{"compound": "Cu7Ga2Zn2", "space_group": "Imm2, No. 44", "method": "DFT-r2SCAN", "mean Bader atomic volume of copper [Å3]": 12.7, "mean Bader atomic volume of zinc [Å3]": 12.5, "mean Bader atomic volume of gallium [Å3]": 13.2}